monoclinic bismuth triselenide [C2/m]; PET-MAD-S 1.6+D3(BJ) (machine-learned potential); cell volume (Z = 2): 287.9 Å³
shcherbinaite (vanadia); GGA-PBE; cell volume: 186.3 Å³; number of atoms in the cell: 14; volume per atom: 13.31 Å³